Computed values

[r2SCAN meta-GGA] Y3SbO7 (No. 63): elastic stiffness C11 = 264 GPa, elastic stiffness C12 = 99.2 GPa, elastic stiffness C13 = 111 GPa, elastic stiffness C22 = 305 GPa, elastic stiffness C23 = 116 GPa, elastic stiffness C33 = 315 GPa
[r2SCAN+rVV10] Im-3m Ta(111) on P-3c1 Mg4Ta2O9(0001) (remark: this method failed a lab check: work of separation): work of separation = 1.74 J/m^2
[r2SCAN+rVV10] cubic C(110) covered by MnIr(110) (remark: this method failed a lab check: work of separation): work of separation = 5.14 J/m^2
[r2SCAN shifted to the HSE06 gap] MgUB2O7 (Pbcm): n∞ = 1.73, high-frequency dielectric constant ε∞ = 2.98, refractive index at 589 nm = 1.76, long-wavelength refractive-index anisotropy = 0.049, Δn(589 nm) = 0.040, Abbe number Vd = 35
[r2SCAN+rVV10] Ba6AuN3 (P21/m): resistivity–mean free path product along the worst axis = 300 ×10⁻¹⁶ Ω m², current spin polarization = 14 %
[r2SCAN meta-GGA] CaTiIr (P4/nmm): ΔEf = -0.64 eV atom⁻¹
[r2SCAN meta-GGA] HfTl2S3(0 0 1) surface (No. 11): surface energy = 0.10 J/m^2
[r2SCAN meta-GGA] Ir2Zr2Ca(0 0 1) surface (No. 139): surface energy = 1.29 J/m^2